orthorhombic yttrium magnesium chromium sulfide YMgCrS4 (space group Imma), at a temperature of 600 K / r2SCAN / frequency below which heat is carried in 100 nm grains (50%) 59 cm-1 / frequency below which heat is carried in 100 nm grains (90%) 185 cm-1
rhombohedral strontium platinum germanide Sr2PtGe (space group R3m) / MACE-MPA-0 (machine-learned potential) / shear modulus (Hill average) 11.64 GPa / Young's modulus (Hill average) 30.50 GPa / elastic constant C11 62.91 GPa / elastic constant C12 24.75 GPa / elastic constant C13 13.09 GPa / elastic constant C33 31.58 GPa
monoclinic magnesium gallium aluminum germanide MgGaAlGe (space group Pm) / r2SCAN / field gradient Vzz (Mg) -0.68 ×10²¹ V/m² / field gradient's asymmetry (Mg) 0.39 / quadrupole coupling size (Mg) 3.26 MHz / highest NQR line (Mg) 0.951 MHz / field gradient Vzz (Ga) -7.27 ×10²¹ V/m² / field gradient's asymmetry (Ga) 0.42
orthorhombic Al8 Cd1 Ni6 Si1 Tb2 (space group Cmmm) / r2SCAN (remark: 4f moments left out) / net magnetic moment 0.00 μB per atom
cubic aluminium vanadate (space group F-43m), (001)-plane biaxial strain: +2%, cell clamped out of plane / LDA / lowest optical phonon at the zone centre (negative if imaginary) 98.87 cm⁻¹
Ba2CaAl2As4 (space group C2/m), As vacancy, site 4i at 0.47 0 0.25 / HSE06 (remark: further charges may be stable) / transition level above valence band (+1/0) 0.82 eV / transition level below conduction band (+1/0) 0.01 eV
trigonal tantalum nickel phosphide TaNi2P2 (space group P-3m1) / r2SCAN / elastic constant (C11) 310 GPa / elastic constant (C12) 141 GPa / elastic constant (C13) 155 GPa / elastic constant (C33) 300 GPa / elastic constant (C44) 59.4 GPa / elastic constant (C14) 24.8 GPa
orthorhombic barium metasilicate (space group P212121), under biaxial strain of -1.2% in the (100) plane / r2SCAN / hole mass (harmonic mean over directions) 8.123 m_e / energy relative to the unstrained cell 1.958 meV/atom / mean in-plane stress, positive in tension -1.359 GPa
tetragonal niobium molybdenum vanadium carbide NbMoV2C2 (space group P4mm) / PBEsol / volume 11.6 Å³ per atom
monoclinic Ba1 Cl8 H2 Mn1 (space group C2/m) / r²SCAN+U+rVV10 / nearest neighbours (H–Cl) 1.39 Å / nearest neighbours (Mn–Cl) 2.28 Å / nearest neighbours (Ba–Cl) 3.05 Å
zinc-blende GaAs (space group F-43m), temperature: 300 / r2SCAN / lattice thermal conductivity in its best direction at 300 K by the Boltzmann equation in r2SCAN 44.30 W/(m K) / mean lattice thermal conductivity with one isotope of each element at 300 K by the Boltzmann equation in r2SCAN 45.34 W/(m K) / share of the heat-carrying phonons' scattering that is by four-phonon collisions at 300 K by the Boltzmann equation in r2SCAN 10.3 % / free path beyond which half of the heat is carried at 300 K by the Boltzmann equation in r2SCAN 180.2 nm / lattice thermal conductivity along a at 300 K by the Boltzmann equation in r2SCAN 44.30 W/(m K) / lattice thermal conductivity along b at 300 K by the Boltzmann equation in r2SCAN 44.30 W/(m K) [observed: thermal conductivity 0.46 W/(cm K) (300 K)]
tetragonal Mg2Sc2Hf intermetallic (space group I4/mmm) / OFR2 / formation energy -0.05 eV per atom
orthorhombic rubidium ruthenate (space group Pnma) / r2SCAN (remark: elastically unstable) / elastic constant (C11) 55.7 GPa / elastic constant (C12) 14.6 GPa / elastic constant (C13) 16.0 GPa / elastic constant (C22) 34.8 GPa / elastic constant (C23) 16.0 GPa / elastic constant (C33) 40.2 GPa
tetragonal Fe3Co4Ga intermetallic (space group P4/mmm) / RPA@PBEsol (remark: doubtful: it includes the strain energy of another functional's geometry) / formation energy -0.16 eV per atom
monoclinic calcium gold silicide CaAu3Si2 (space group C2/m) / r2SCAN / states at the Fermi level 0.34 per eV per atom
cubic Cu6 N1 Si2 (space group Fm-3m) / r2SCAN / density 7.061 g/cm³ / mean distance to the nearest neighbour 2.129 Å / lattice constant a 7.517 Å / mean distance from the Cu site to its first shell of neighbours 1.977 Å
monoclinic Ca2 O6 Sb1 Tl3 (space group C2/m) / r2SCAN / energy above hull 55 meV/atom / cohesive energy 4.32 eV/atom / density 7.84 g/cm³ / formation energy with spin-orbit coupling -1.780 eV/atom
SrCaF4 (space group P4/mmm), -2% biaxial strain in the (001) plane / HSE06 / volume 14.6 Å³ per atom
hexagonal NbPdCu intermetallic (space group P-6m2) / r2SCAN / interband ε2 (3 eV) 17 / interband ε2 (5 eV) 7.8
amorphous Ag23Sb23Te27Se27 (at.%) / r²SCAN+rVV10 (remark: a learned potential made the glass) / density 6.279 g/cm³ / Young's modulus 26.953 GPa / mean coordination 3.787 / mean bond length 2.790 Å / formation energy -0.073 eV/atom
monoclinic calcium tantalum tungsten oxide Ca2TaWO6 (space group P21/m) / r²SCAN+U / distance to the next valence band of its spin 0.00 eV
Na4NiPdCr2F14 (space group C2/m) / PET-OMat-S (machine-learned potential) / volume 13.5 Å³ per atom
aluminate sodalite Ca4Al6O12S, p-type carriers / r²SCAN + spin-orbit coupling (remark: The holes are so heavy that they may hop rather than move in bands, which the calculation assumes) / Seebeck coefficient at 300 K (doping 1e+18 per cm³) 806 μV/K / Seebeck coefficient at 300 K (doping 1e+19 per cm³) 608 μV/K / Seebeck coefficient at 300 K (doping 1e+20 per cm³) 409 μV/K / Seebeck coefficient at 300 K (doping 1e+21 per cm³) 206 μV/K
metavariscite-type InPO4·2H2O, at a temperature of 300 K / r2SCAN / cubic forces at classical thermal displacements percent of harmonic 16